HSE06 + spin-orbit coupling predicts that p-type conduction in PdSb$_2$S$_4$ in P2$_1$/c, monoclinic has a Seebeck coefficient (1e+18 cm⁻³ doping, 600 K) of 532 μV/K, a Seebeck coefficient (1e+19 cm⁻³ doping, 600 K) of 336 μV/K, a Seebeck coefficient (1e+20 cm⁻³ doping, 600 K) of 156 μV/K and a Seebeck coefficient (1e+21 cm⁻³ doping, 600 K) of 47 μV/K.
HSE06 + spin-orbit coupling predicts that n-type carriers in AlCsSiO$_4$ in Pna2$_1$, orthorhombic has a Seebeck coefficient (1e+18 cm⁻³ doping, 600 K) of -475 μV/K, a Seebeck coefficient (1e+19 cm⁻³ doping, 600 K) of -280 μV/K and a Seebeck coefficient (1e+20 cm⁻³ doping, 600 K) of -109 μV/K.
HSE06 + spin-orbit coupling gives p-type conduction in tetragonal niobium oxyphosphate a Seebeck coefficient (1e+18 cm⁻³ doping, 600 K) of 818 μV/K, a Seebeck coefficient (1e+19 cm⁻³ doping, 600 K) of 619 μV/K, a Seebeck coefficient (1e+20 cm⁻³ doping, 600 K) of 421 μV/K and a Seebeck coefficient (1e+21 cm⁻³ doping, 600 K) of 226 μV/K.
r2SCAN + spin-orbit coupling gives n-type carriers in PtP$_2$S$_6$ in C2, monoclinic (remark: The undoped crystal's own electrons and holes change the coefficient by 10 μV/K or more up to 10¹⁸ per cm³ at 900 K, and the second set's often at heavier doping and lower temperature too. Those values hang on the gap, and on giving electrons and holes the same relaxation time. r2SCAN usually makes a gap too narrow. HSE06 gives these bands a gap of 1.85 eV) a Seebeck coefficient (1e+18 cm⁻³ doping, 600 K) of -726 μV/K, a Seebeck coefficient (1e+19 cm⁻³ doping, 600 K) of -528 μV/K, a Seebeck coefficient (1e+20 cm⁻³ doping, 600 K) of -333 μV/K and a Seebeck coefficient (1e+21 cm⁻³ doping, 600 K) of -152 μV/K.
r2SCAN + spin-orbit coupling gives p-type conduction in Sn$_2$AuAs$_3$ in Cc, monoclinic (remark: The undoped crystal's own electrons and holes change the coefficient by 10 μV/K or more up to 10²⁰ per cm³ at 300 K, up to 10²⁰ at 600 K and up to 10²¹ at 900 K, and the second set's often at heavier doping and lower temperature too. Those values, of which some even have their sign reversed, hang on the overlap, and on giving electrons and holes the same relaxation time. r2SCAN can close a real gap. HSE06 gives these bands no gap) a Seebeck coefficient (1e+18 cm⁻³ doping, 600 K) of -24 μV/K, a Seebeck coefficient (1e+19 cm⁻³ doping, 600 K) of -22 μV/K, a Seebeck coefficient (1e+20 cm⁻³ doping, 600 K) of -9 μV/K and a Seebeck coefficient (1e+21 cm⁻³ doping, 600 K) of 50 μV/K.
HSE06 + spin-orbit coupling gives p-type conduction in BaB$_2$Se$_6$ in Cmce, orthorhombic a Seebeck coefficient (1e+18 cm⁻³ doping, 600 K) of 578 μV/K, a Seebeck coefficient (1e+19 cm⁻³ doping, 600 K) of 381 μV/K, a Seebeck coefficient (1e+20 cm⁻³ doping, 600 K) of 202 μV/K and a Seebeck coefficient (1e+21 cm⁻³ doping, 600 K) of 77 μV/K.
r2SCAN + spin-orbit coupling predicts that p-type conduction in BaMg$_2$As$_2$O$_8$ in R$\bar{3}$, rhombohedral has a Seebeck coefficient (1e+18 cm⁻³ doping, 600 K) of 788 μV/K, a Seebeck coefficient (1e+19 cm⁻³ doping, 600 K) of 590 μV/K, a Seebeck coefficient (1e+20 cm⁻³ doping, 600 K) of 393 μV/K and a Seebeck coefficient (1e+21 cm⁻³ doping, 600 K) of 203 μV/K.
r2SCAN + spin-orbit coupling predicts that n-type carriers in InAuGeS$_3$ in Cmcm, orthorhombic (remark: The undoped crystal's own electrons and holes change the coefficient by 10 μV/K or more up to 10¹⁸ per cm³ at 900 K, and the second set's often at heavier doping and lower temperature too. Those values hang on the gap, and on giving electrons and holes the same relaxation time. r2SCAN usually makes a gap too narrow. HSE06 gives these bands a gap of 1.23 eV) has a Seebeck coefficient (1e+18 cm⁻³ doping, 600 K) of -500 μV/K, a Seebeck coefficient (1e+19 cm⁻³ doping, 600 K) of -310 μV/K, a Seebeck coefficient (1e+20 cm⁻³ doping, 600 K) of -156 μV/K and a Seebeck coefficient (1e+21 cm⁻³ doping, 600 K) of -88 μV/K.
r2SCAN + spin-orbit coupling predicts that n-type carriers in magnesite (magnesium carbonate) has a Seebeck coefficient (1e+18 cm⁻³ doping, 600 K) of -672 μV/K, a Seebeck coefficient (1e+19 cm⁻³ doping, 600 K) of -474 μV/K, a Seebeck coefficient (1e+20 cm⁻³ doping, 600 K) of -279 μV/K and a Seebeck coefficient (1e+21 cm⁻³ doping, 600 K) of -111 μV/K.
r2SCAN + spin-orbit coupling gives holes in Zr2ON2 in P1 a Seebeck coefficient (1e+18 cm⁻³ doping, 600 K) of 683 μV/K, a Seebeck coefficient (1e+19 cm⁻³ doping, 600 K) of 485 μV/K, a Seebeck coefficient (1e+20 cm⁻³ doping, 600 K) of 288 μV/K and a Seebeck coefficient (1e+21 cm⁻³ doping, 600 K) of 101 μV/K.
r2SCAN + spin-orbit coupling gives n-type carriers in Ba$_3$Ti$_3$O$_{12}$B$_2$ in P$\bar{6}$2m, hexagonal a Seebeck coefficient (1e+18 cm⁻³ doping, 600 K) of -644 μV/K, a Seebeck coefficient (1e+19 cm⁻³ doping, 600 K) of -446 μV/K, a Seebeck coefficient (1e+20 cm⁻³ doping, 600 K) of -253 μV/K and a Seebeck coefficient (1e+21 cm⁻³ doping, 600 K) of -74 μV/K.
r2SCAN + spin-orbit coupling gives p-type conduction in Nb$_2$MgO$_4$ in Pbcm, orthorhombic a Seebeck coefficient (1e+18 cm⁻³ doping, 600 K) of 547 μV/K, a Seebeck coefficient (1e+19 cm⁻³ doping, 600 K) of 350 μV/K, a Seebeck coefficient (1e+20 cm⁻³ doping, 600 K) of 168 μV/K and a Seebeck coefficient (1e+21 cm⁻³ doping, 600 K) of 53 μV/K.
HSE06 + spin-orbit coupling gives holes in Cu2GaAlSe4 in I-4 a Seebeck coefficient (1e+18 cm⁻³ doping, 600 K) of 624 μV/K, a Seebeck coefficient (1e+19 cm⁻³ doping, 600 K) of 428 μV/K, a Seebeck coefficient (1e+20 cm⁻³ doping, 600 K) of 247 μV/K and a Seebeck coefficient (1e+21 cm⁻³ doping, 600 K) of 115 μV/K.
r2SCAN + spin-orbit coupling predicts that electrons in Ba2Lu2O5 in Ima2 has a Seebeck coefficient (1e+18 cm⁻³ doping, 600 K) of -506 μV/K, a Seebeck coefficient (1e+19 cm⁻³ doping, 600 K) of -310 μV/K, a Seebeck coefficient (1e+20 cm⁻³ doping, 600 K) of -134 μV/K and a Seebeck coefficient (1e+21 cm⁻³ doping, 600 K) of -35 μV/K.
r2SCAN + spin-orbit coupling gives electrons in Ba2ZnBiP in P21/m (remark: The undoped crystal's own electrons and holes change the coefficient by 10 μV/K or more up to 10¹⁹ per cm³ at 600 K and up to 10²⁰ at 900 K, and the second set's often at heavier doping and lower temperature too. Those values, of which some even have their sign reversed, hang on the gap, and on giving electrons and holes the same relaxation time. r2SCAN usually makes a gap too narrow. HSE06 gives these bands a gap of 0.64 eV) a Seebeck coefficient (1e+18 cm⁻³ doping, 600 K) of -46 μV/K, a Seebeck coefficient (1e+19 cm⁻³ doping, 600 K) of -441 μV/K, a Seebeck coefficient (1e+20 cm⁻³ doping, 600 K) of -274 μV/K and a Seebeck coefficient (1e+21 cm⁻³ doping, 600 K) of -99 μV/K.
HSE06 + spin-orbit coupling gives n-type carriers in Ga$_2$Ta$_3$ in P4/mbm, tetragonal a Seebeck coefficient (1e+18 cm⁻³ doping, 600 K) of 15 μV/K, a Seebeck coefficient (1e+19 cm⁻³ doping, 600 K) of 15 μV/K, a Seebeck coefficient (1e+20 cm⁻³ doping, 600 K) of 15 μV/K and a Seebeck coefficient (1e+21 cm⁻³ doping, 600 K) of 17 μV/K.
r2SCAN + spin-orbit coupling predicts that p-type conduction in AuAgBaSiTe$_4$ in C2, monoclinic (remark: The undoped crystal's own electrons and holes change the coefficient by 10 μV/K or more up to 10¹⁸ per cm³ at 300 K, up to 10¹⁹ at 600 K and up to 10¹⁹ at 900 K, and the second set's often at heavier doping and lower temperature too. Those values hang on the gap, and on giving electrons and holes the same relaxation time. r2SCAN usually makes a gap too narrow. HSE06 gives these bands a gap of 0.44 eV) has a Seebeck coefficient (1e+18 cm⁻³ doping, 600 K) of 62 μV/K, a Seebeck coefficient (1e+19 cm⁻³ doping, 600 K) of 248 μV/K and a Seebeck coefficient (1e+20 cm⁻³ doping, 600 K) of 134 μV/K.
r2SCAN + spin-orbit coupling gives p-type conduction in luzonite-type In$_{0.75}$Ga$_{0.25}$As in P$\bar{4}$3m, cubic (remark: The undoped crystal's own electrons and holes change the coefficient by 10 μV/K or more up to 10¹⁸ per cm³ at 300 K, up to 10¹⁹ at 600 K and up to 10¹⁹ at 900 K, and the second set's often at heavier doping and lower temperature too. Those values, of which some even have their sign reversed, hang on the gap, and on giving electrons and holes the same relaxation time. r2SCAN usually makes a gap too narrow. HSE06 gives these bands a gap of 0.48 eV) a Seebeck coefficient (1e+18 cm⁻³ doping, 600 K) of -44 μV/K, a Seebeck coefficient (1e+19 cm⁻³ doping, 600 K) of 326 μV/K, a Seebeck coefficient (1e+20 cm⁻³ doping, 600 K) of 193 μV/K and a Seebeck coefficient (1e+21 cm⁻³ doping, 600 K) of 80 μV/K.
HSE06 + spin-orbit coupling predicts that n-type carriers in Pd$_4$Ti$_2$HfAs$_4$ in Pm, monoclinic has a Seebeck coefficient (1e+18 cm⁻³ doping, 600 K) of 3 μV/K, a Seebeck coefficient (1e+19 cm⁻³ doping, 600 K) of 3 μV/K, a Seebeck coefficient (1e+20 cm⁻³ doping, 600 K) of -2 μV/K and a Seebeck coefficient (1e+21 cm⁻³ doping, 600 K) of -35 μV/K.
r2SCAN + spin-orbit coupling predicts that p-type conduction in AlInZnSe$_4$ in I$\bar{4}$, tetragonal has a Seebeck coefficient (1e+18 cm⁻³ doping, 600 K) of 671 μV/K, a Seebeck coefficient (1e+19 cm⁻³ doping, 600 K) of 475 μV/K, a Seebeck coefficient (1e+20 cm⁻³ doping, 600 K) of 294 μV/K and a Seebeck coefficient (1e+21 cm⁻³ doping, 600 K) of 145 μV/K.
r2SCAN + spin-orbit coupling gives n-type carriers in ordered Ba$_{1.5}$Sr$_{0.5}$MgSi$_2$O$_7$ in Cm, monoclinic a Seebeck coefficient (1e+18 cm⁻³ doping, 600 K) of -488 μV/K, a Seebeck coefficient (1e+19 cm⁻³ doping, 600 K) of -292 μV/K and a Seebeck coefficient (1e+20 cm⁻³ doping, 600 K) of -120 μV/K.
HSE06 + spin-orbit coupling gives holes in BeGeAsP in I212121 a Seebeck coefficient (1e+18 cm⁻³ doping, 600 K) of 554 μV/K, a Seebeck coefficient (1e+19 cm⁻³ doping, 600 K) of 360 μV/K, a Seebeck coefficient (1e+20 cm⁻³ doping, 600 K) of 188 μV/K and a Seebeck coefficient (1e+21 cm⁻³ doping, 600 K) of 71 μV/K.
HSE06 + spin-orbit coupling predicts that n-type carriers in zincblende beryllium sulfide has a Seebeck coefficient (1e+18 cm⁻³ doping, 600 K) of -558 μV/K, a Seebeck coefficient (1e+19 cm⁻³ doping, 600 K) of -361 μV/K, a Seebeck coefficient (1e+20 cm⁻³ doping, 600 K) of -175 μV/K and a Seebeck coefficient (1e+21 cm⁻³ doping, 600 K) of -52 μV/K.
r2SCAN + spin-orbit coupling predicts that p-type conduction in ordered Hf$_{0.5}$Zr$_{0.5}$O$_2$ in Cmmm, orthorhombic has a Seebeck coefficient (1e+18 cm⁻³ doping, 600 K) of 671 μV/K, a Seebeck coefficient (1e+19 cm⁻³ doping, 600 K) of 473 μV/K, a Seebeck coefficient (1e+20 cm⁻³ doping, 600 K) of 278 μV/K and a Seebeck coefficient (1e+21 cm⁻³ doping, 600 K) of 111 μV/K.